{"formula": "Be6RuO8", "sg": "P-42m", "xc": "r²SCAN", "volume of the conventional unit cell [Å³]": 122.5, "number of formula units Z": 1}
{"formula": "Zr₂AgC", "sg": "#194", "xc": "GGA-PBEsol", "unit cell volume (Z = 2) [Å³]": 134.6}
{"formula": "YScSe2O6F2", "sg": "Pm", "xc": "r²SCAN", "unit cell volume [Å³]": 186.4, "number of atoms in the cell": 12}
{"formula": "Zn5S2SeTe2", "sg": "R3m", "xc": "HSE", "unit cell volume (hexagonal axes, 30 atoms) [Å³]": 723.0}
{"formula": "La2YCu3O6", "sg": "C2/m", "xc": "GGA-PBEsol", "volume of the conventional unit cell (Z = 2) [Å³]": 402.6}
{"formula": "SrLaY2S4", "sg": "P2/m", "xc": "r²SCAN", "unit cell volume [Å³]": 187.8, "number of atoms in the cell": 8}
{"formula": "CdZn₂O₃", "sg": "#8", "xc": "DFT-LDA", "unit cell volume (24 atoms) [Å³]": 306.8}
{"formula": "CoB", "sg": "#62", "xc": "mBEEF", "volume of the conventional unit cell (8 atoms) [Å³]": 59.50}